Computed values

When P-3m1 ZrS2(0001) on R-3m KLaO2(0001) is calculated with r2SCAN+rVV10 with HSE06 band edges, the band offset VBM(film) − VBM(substrate) is -0.807 eV and the band offset CBM(film) − CBM(substrate) is -4.27 eV.
When P21/m ZrSe3(001) on Pm-3m LaAlO3(110) is calculated with r2SCAN+rVV10 with HSE06 band edges, the band offset VBM(film) − VBM(substrate) is 1.33 eV and the band offset CBM(film) − CBM(substrate) is -2.59 eV.
When C2/m Gd₃BiO₃(100)/Fd3̄m Ge(100) is calculated with r2SCAN+rVV10 with HSE06 band edges (remark: 4f levels left out), the band offset VBM(film) − VBM(substrate) is 0.430 eV and the band offset CBM(film) − CBM(substrate) is 0.380 eV.
We ran r2SCAN+rVV10 with HSE06 band edges on F-43m AlAs(110) on I-4 ZnAl2Te4(100) and found that its band offset VBM(film) − VBM(substrate) is -0.07 eV and its band offset CBM(film) − CBM(substrate) is -0.28 eV.
We ran r2SCAN+rVV10 with HSE06 band edges on Fm-3m CsF(100) on Fd-3m Si(110), fit 2 and found that its band offset VBM(film) − VBM(substrate) is -3.20 eV and its band offset CBM(film) − CBM(substrate) is 3.03 eV.
We ran r2SCAN+rVV10 with HSE06 band edges on F4̄3m SiC(110)/P2/c InTaO₄(110) and found that its band offset VBM(film) − VBM(substrate) is 2.51 eV and its band offset CBM(film) − CBM(substrate) is -0.62 eV.
When Pnma Sr₂Ge(001)/Pnna SnWO₄(010) is calculated with r2SCAN+rVV10 with HSE06 band edges, the band offset VBM(film) − VBM(substrate) is 1.60 eV and the band offset CBM(film) − CBM(substrate) is 0.606 eV.
We ran r2SCAN+rVV10 with HSE06 band edges on F4̄3m ZnS(100)/R3̄ La₄Ti₃O₁₂(101̄4) and found that its band offset VBM(film) − VBM(substrate) is 1.50 eV and its band offset CBM(film) − CBM(substrate) is 0.41 eV.
When Pmc2₁ AlInN₂(110) [wurtzite (10-10)]/Fmmm Rb₂P₃(111) is calculated with r2SCAN+rVV10 with HSE06 band edges, the band offset VBM(film) − VBM(substrate) is -1.63 eV and the band offset CBM(film) − CBM(substrate) is -0.48 eV.
We ran r2SCAN+rVV10 with HSE06 band edges on P2₁3 RuSi(110)/Imma Ca₃GeO(121) and found that its band offset VBM(film) − VBM(substrate) is -0.54 eV and its band offset CBM(film) − CBM(substrate) is -0.45 eV.
We ran r2SCAN+rVV10 with HSE06 band edges on F4̄3m AlP(111)A/R3̄m RbTmO₂(101̄4) (remark: 4f levels left out) and found that its band offset VBM(film) − VBM(substrate) is 2.83 eV and its band offset CBM(film) − CBM(substrate) is -0.0213 eV.
When I4/mmm Ba₂HfS₄(001)/Fm3̄m SrS(100) is calculated with r2SCAN+rVV10 with HSE06 band edges, the band offset VBM(film) − VBM(substrate) is 0.521 eV and the band offset CBM(film) − CBM(substrate) is -1.27 eV.
We ran r2SCAN+rVV10 with HSE06 band edges on Fm-3m K2SiF6(111) on Pnma LaInO3(110), fit 2 and found that its band offset VBM(film) − VBM(substrate) is -4.05 eV and its band offset CBM(film) − CBM(substrate) is 1.80 eV.
We ran r2SCAN+rVV10 with HSE06 band edges on Pnma GeSe(001) on F-43m AlSb(110) and found that its band offset VBM(film) − VBM(substrate) is -0.09 eV and its band offset CBM(film) − CBM(substrate) is -0.31 eV.
We ran r2SCAN+rVV10 with HSE06 band edges on I4₁/amd TaBO₄(110)/P4₂/mnm MgH₂(101) and found that its band offset VBM(film) − VBM(substrate) is -0.72 eV and its band offset CBM(film) − CBM(substrate) is -0.31 eV.
We ran hybrid DFT (HSE06) on I4̄2d ZnSnP₂(100)/F4̄3m GaAs(100), coincidence cell 2 (remark: not checked against measurements) and found that its band offset VBM(film) − VBM(substrate) is -0.29 eV and its band offset CBM(film) − CBM(substrate) is 0.09 eV. Experimentally, the interface of GaAs with ZnSnP2 has a valence band offset of 0.13 eV (GaAs's edge is the higher, staggered gaps) and a conduction band offset of 0.03 eV (in size, staggered gaps).
We ran r2SCAN+rVV10 with HSE06 band edges on I-42d CuGaS2(103) on I-42d CuInS2(103) (remark: not checked against measurements) and found that its band offset VBM(film) − VBM(substrate) is -0.05 eV and its band offset CBM(film) − CBM(substrate) is 0.94 eV.
When P-3m1 SrMg2N2(0001) on I4122 CdAs2(100) is calculated with r2SCAN+rVV10 with HSE06 band edges, the band offset VBM(film) − VBM(substrate) is -0.64 eV and the band offset CBM(film) − CBM(substrate) is 1.39 eV.
When I4₁/a BaAu₂O₄(100)/P6̄2m NaO(0001) is calculated with r2SCAN+rVV10 with HSE06 band edges, the band offset VBM(film) − VBM(substrate) is -0.18 eV and the band offset CBM(film) − CBM(substrate) is -1.15 eV.
When Ima2 Ba₂In₂O₅(100)/P4/nmm BaHCl(001) is calculated with r2SCAN+rVV10 with HSE06 band edges, the band offset VBM(film) − VBM(substrate) is 1.38 eV and the band offset CBM(film) − CBM(substrate) is -0.87 eV.
We ran r2SCAN+rVV10 with HSE06 band edges on Pnna BiTaO₄(010)/R3̄ CaSnF₆(011̄2) and found that its band offset VBM(film) − VBM(substrate) is 5.55 eV and its band offset CBM(film) − CBM(substrate) is 1.79 eV.
We ran r2SCAN+rVV10 with HSE06 band edges on P4₁2₁2 SiO₂(001)/C2/c BiVO₄(010) and found that its band offset VBM(film) − VBM(substrate) is -1.42 eV and its band offset CBM(film) − CBM(substrate) is 3.00 eV.
When F-43m BP(110) on P-4m2 InGaP2(112) [zincblende (110)] is calculated with r2SCAN+rVV10 with HSE06 band edges, the band offset VBM(film) − VBM(substrate) is 0.135 eV and the band offset CBM(film) − CBM(substrate) is 0.304 eV.
When Pa3̄ SrN₂O₆(100)/I4̄2m Cu₂WS₄(001) is calculated with r2SCAN+rVV10 with HSE06 band edges, the band offset VBM(film) − VBM(substrate) is -3.22 eV and the band offset CBM(film) − CBM(substrate) is 0.259 eV.
When Pnma P₂O₅(100)/Fm3̄m RbI(100) is calculated with r2SCAN+rVV10 with HSE06 band edges, the band offset VBM(film) − VBM(substrate) is -5.03 eV and the band offset CBM(film) − CBM(substrate) is -2.02 eV.
When Fd3̄m Gd₂Ti₂O₇(100)/R3̄c TeO₃(011̄2) is calculated with r2SCAN+rVV10 with HSE06 band edges (remark: 4f levels left out), the band offset VBM(film) − VBM(substrate) is -0.381 eV and the band offset CBM(film) − CBM(substrate) is 0.963 eV.
When I4/mmm Ca₂ZnN₂(001)/Pnma GeS(001) is calculated with r2SCAN+rVV10 with HSE06 band edges, the band offset VBM(film) − VBM(substrate) is 0.12 eV and the band offset CBM(film) − CBM(substrate) is 0.03 eV.
When Fm-3m SrO(100) on F-43m InAs(110) is calculated with r2SCAN+rVV10 with HSE06 band edges, the band offset VBM(film) − VBM(substrate) is -2.03 eV and the band offset CBM(film) − CBM(substrate) is 2.46 eV.
When I4₁/amd ZrSiO₄(100)/F4̄3m InAs(110) is calculated with r2SCAN+rVV10 with HSE06 band edges, the band offset VBM(film) − VBM(substrate) is -3.74 eV and the band offset CBM(film) − CBM(substrate) is 2.46 eV.
When P6₃mc ZnS(101̄0) [4H polytype]/P2/c ScTaO₄(111̄) is calculated with r2SCAN+rVV10 with HSE06 band edges, the band offset VBM(film) − VBM(substrate) is 2.19 eV and the band offset CBM(film) − CBM(substrate) is -0.157 eV.
We ran r2SCAN+rVV10 with HSE06 band edges on R3̄m KHoS₂(101̄4)/F4̄3m ZnSe(110) (remark: 4f levels left out) and found that its band offset VBM(film) − VBM(substrate) is -0.363 eV and its band offset CBM(film) − CBM(substrate) is 0.476 eV.
We ran r2SCAN+rVV10 with HSE06 band edges on F4̄3m ZnTe(111)A/R3̄m Sb₂Te₃(0001), coincidence cell 2 and found that its band offset VBM(film) − VBM(substrate) is 0.270 eV and its band offset CBM(film) − CBM(substrate) is 2.09 eV.